| Formula | Space group | Functional | Average volume of sodium atoms by Bader partitioning [Å^3] | Average volume of carbon atoms by Bader partitioning [Å^3] | Average volume of oxygen atoms by Bader partitioning [Å^3] | Average volume of nitrogen atoms by Bader partitioning [Å^3] | Average volume of hydrogen atoms by Bader partitioning [Å^3] |
|---|---|---|---|---|---|---|---|
| C8H12NNaO10 | P-1 | r2SCAN+rVV10 | 8.3 | 8.6 | 17.8 | 7.4 | 2.8 |